DFT results

NaTlFeCl5 (C2/c); r²SCAN+U+rVV10; electric field gradient Vzz at Na: -2.15 ×10²¹ V/m²; electric field gradient asymmetry η at the sodium nucleus: 0.06; absolute value of eQV_zz/h at the sodium nucleus: 5.40 MHz; highest nuclear quadrupole resonance frequency of sodium: 2.70 MHz; electric field gradient Vzz at Tl: -22.4 ×10²¹ V/m²; electric field gradient asymmetry η at the thallium nucleus: 0.44
Ru₂TaCa (P4/mmm); r2SCAN meta-GGA; Fermi-level density of states g(EF) in the presence of SOC: 0.40 per eV per atom; binding energy per atom relative to free atoms (SOC included): 5.67 eV atom⁻¹
Sb2InSn (Cmmm); r2SCAN meta-GGA; mean density of states in a window of roughly ±0.4 eV centred on EF: 0.506 states/eV per atom
Nd₂(HPO₃)₃·H₂O (P2₁/c); r2SCAN meta-GGA (remark: 4f levels left out); energy above hull (E_hull): 27 meV/atom; ρ: 3.82 g/cc
SnWS₄ (Pmmn), two-dimensional crystal, 3L; r²SCAN+rVV10; cleavage energy Ecl: 0.37 J m⁻²
C₆H₁₂K₂MnN₈O₁₆ (P-1); r²SCAN+U+rVV10 and HSE06; highest longitudinal-optic (LO) polar mode frequency: 3749 1/cm
Mg3Pd3AgZn2 (P-62m); r2SCAN meta-GGA; ħω_p: 5.88 eV; root-mean-square Fermi velocity: 8.22 ×10⁵ m/s; ρ·λ: 12.9 ×10⁻¹⁶ Ω m²; ħω_p,min: 5.51 eV; highest plasma frequency ωp in any direction: 6.06 eV; electrical resistivity times electron mean free path (ρ·λ) for transport along the best axis: 12.1 ×10⁻¹⁶ Ω m²
YCa₂Se₃ (P-3m1); r2SCAN meta-GGA; ρ: 4.469 g/cc; ⟨dNN⟩: 2.920 Å; unit-cell edge length a: 4.127 Å; c-axis length: 10.22 Å; Se-site bond length averaged over the 6 nearest neighbours: 2.930 Å
V2FePt (P4/mmm); r2SCAN meta-GGA; density of states at the Fermi level: 0.80 per eV per atom
CoTa₈ (I4/mmm); r²SCAN+rVV10; ρ: 16.26 g/cc; energy relative to competing phases: 52 meV/atom; cohesive energy per atom: 7.90 eV atom⁻¹; Fermi-level density of states: 0.86 per eV per atom
β-TeO₃, under uniaxial strain of +2% in the [0001] direction; DFT (PBEsol) (remark: doubtful); average high-frequency dielectric constant: 5.444; polarization-averaged long-wavelength refractive index: 2.333
FeLa₂LiO₆ (R-3); N12 (remark: not the ground state); maximum spin magnetic moment on a single atom: 2.167 μ_B
Tl2TaSI5 (I4mm); DFT (PBEsol); frequency of the highest optical mode at Γ in the computed cell: 471.1 1/cm
SnMnCs₂Br₆ (Fm-3m); r²SCAN+U+rVV10; absolute value of eQV_zz/h at the bromine nucleus: 164 MHz; highest nuclear quadrupole resonance frequency of bromine: 82.0 MHz
ScAgSe₂ (P2₁2₁2₁); HSE06 hybrid DFT; calculated minimum vertical gap between the valence and conduction bands: 1.73 eV; ρ: 5.75 g/cc; energy relative to competing phases: 22 meV/atom [expt.: density 5.33 g/cm³ (orthorhombic, AgErSe2 type, X-ray density)]
Hf₃Si₂(110) on a ZnWO₄(110) substrate; r²SCAN+rVV10 (remark: this method failed a lab check: work of separation); work of separation W_sep: 3.55 J m⁻²
In₂ZnY₆ (P-62m); r2SCAN meta-GGA (remark: metallic, and in good metals electrons carry most of the heat); bulk-to-shear modulus ratio: 1.64; speed of longitudinal sound waves: 4.34 km/s; shear wave velocity: 2.52 km/s; average sound velocity: 2.79 km/s; TD: 272 K; minimal lattice thermal conductivity (k_min): 0.56 W/(m K)
HgAg₂SiTe₃Se (Cm); r²SCAN+rVV10 and r²SCAN; wavenumber ν̃ of the most intense IR line: 411 1/cm; intensity of the strongest IR band: 374 km/mol; IR intensity summed over all modes: 1319 km/mol; highest longitudinal-optic (LO) polar mode frequency: 421 1/cm
GaTe (C2/m); r²SCAN+rVV10; average net Bader charge per Ga atom: 0.52 e; average net Bader charge per Te atom: -0.52 e
IrFe₈ (I4/mmm); r2SCAN meta-GGA; absolute value of the spin moment μS at the Fe site (SOC included): 2.88 μ_B; absolute value of the spin moment μS at the Ir site (SOC included): 0.65 μ_B; net μ_spin (SOC): 22.54 μB per formula unit
AuRhCa (Imma); r2SCAN meta-GGA; ρ: 9.81 g/cc; energy relative to competing phases: 21 meV/atom; cohesive energy per atom: 4.23 eV atom⁻¹; Fermi-level density of states: 0.69 per eV per atom
WY₂O₆ (P2₁2₁2₁); r2SCAN meta-GGA; one-dimensional rms displacement of Y atoms at 0 K: 0.036 Å; one-dimensional rms displacement of W atoms at 0 K: 0.027 Å; one-dimensional rms displacement of O atoms at 0 K: 0.056 Å
high-temperature BaSiO₃, O interstitial; r²SCAN with HSE06 band edges; (0/1+) thermodynamic transition level above the valence band edge: 1.05 eV; (0/1+) thermodynamic transition level below the conduction band edge: 5.33 eV; (1−/0) thermodynamic transition level above the valence band edge: 2.97 eV; (1−/0) thermodynamic transition level below the conduction band edge: 3.41 eV
Mg2ZnSb2 (P3m1); r2SCAN meta-GGA; highest longitudinal-optic (LO) polar mode frequency: 276 1/cm
Ni7AlP2 (I4/mmm); r2SCAN meta-GGA; absorption cross section per unit volume of a small sphere in water from 400 to 700 nm: 20 μm²/μm³; absorption cross section per unit volume of a small sphere in water from 700 to 1350 nm: 4.1 μm²/μm³
BaB₅O₇F₃ (Cmc2₁); r2SCAN meta-GGA (remark: signs depend on the cell's orientation); Pockels tensor component r51: 1.46 pm/V; Pockels tensor component r13: 1.10 pm/V; Pockels tensor component r33: -0.81 pm/V; Pockels tensor component r42: -0.42 pm/V; Pockels tensor component r23: -0.17 pm/V
PtNiMg₂ (I4/mmm); r2SCAN meta-GGA; average net Bader charge per Mg atom: 1.59 e; average net Bader charge per Ni atom: -0.82 e; average net Bader charge per Pt atom: -2.37 e
Ra2PoO (P4/nmm); r²SCAN+rVV10 shifted to the HSE06 gap; calculated absorption onset relative to the band gap: 0.15 eV; direct absorption onset at α = 10 μm⁻¹: 3.19 eV; α_dir(589 nm): 0.00 per μm; ideal solar cell efficiency for a 0.5 μm thick absorber with direct absorption only: 10.0 %
α-quartz SiO₂, interstitial B diffusion, +3 charge state; r2SCAN meta-GGA; migration energy along [0 0 1]: 0.69 eV; 3D migration energy Em (upper bound): 1.84 eV
Hf₃GeO₈ (P-43m), substitutional Al on the Hf site; r²SCAN with HSE06 band edges; (1−/0) thermodynamic transition level above the valence band edge: 1.34 eV; (1−/0) thermodynamic transition level below the conduction band edge: 4.76 eV
ZnSr₃N₂O (P4/mmm); DFT (PBEsol) (remark: without LO-TO splitting); maximum zone-center phonon frequency (no LO-TO splitting): 673 1/cm
ZrHf₂U₃N₆ (C2/m); r2SCAN meta-GGA; μ_0M_s: 0.48 T; spin polarisation at the Fermi level: 5 %